First-principles data

Cu₂CrS₄ (space group Imma, #74)
functional: DFT-r2SCAN
magnetization M: 0.00 μB/atom